compound & space group & theory & average distance between Ti and its 15 nearest neighbours [Å] \\
\hline
TiHfGe & No. 46 & r2SCAN & 3.118 \\